Computed values

Q: What does r2SCAN give for C1 Sc6 Sn2 in Fm-3m?
A: The crystal density is 4.632 g/cc, the average nearest-neighbor distance is 2.444 Å, the lattice parameter along the a axis is 9.063 Å and the average C-site bond length (6 nearest neighbors) is 2.227 Å.

Task: estimate the r²SCAN+rVV10 result for ordered Na0.8Li0.2Bi in P4/mmm.
Answer: reflectance at a wavelength of 450 nm 73 %, reflectance at a wavelength of 550 nm 72 %, reflectance at a wavelength of 633 nm 70 % and reflectance at a wavelength of 650 nm 69 %

Q: What does rev-vdW-DF2 give for melonite (nickel ditelluride)?
A: The magnetization M is 0.00 Bohr magnetons per atom.

Task: estimate the HSE06 result for Ag2 Cl8 Ir1 Na1 in P2/m.
Answer: magnitude of the largest Ir magnetic moment within atomic spheres 0.41 μB, magnitude of the largest Ag magnetic moment within atomic spheres 0.27 μB and magnitude of the largest Cl magnetic moment within atomic spheres 0.22 μB

Q: What does SevenNet-0 (machine-learned potential) give for Al4 As2 Ga1 Sb3 in R3m?
A: The volume per atom is 27.5 Å³ per atom.

Task: estimate the r2SCAN result for CaMg5Bi3 in P-3m1.
Answer: volume per atom 28.8 Å³ per atom

Task: estimate the HSE06 result for C11H13FN2O5 in P-1.
Answer: calculated lowest direct bandgap 4.49 eV and calculated band gap including spin-orbit coupling 4.43 eV

Task: estimate the SevenNet-l3i5 (machine-learned potential) result for Cd1 F6 Ir1 in R-3.
Answer: GH 8.17 GPa, Young's modulus (Voigt–Reuss–Hill average) 20.92 GPa, second-order elastic constant C11 22.99 GPa, second-order elastic constant C12 4.82 GPa, second-order elastic constant C13 16.81 GPa and second-order elastic constant C33 41.07 GPa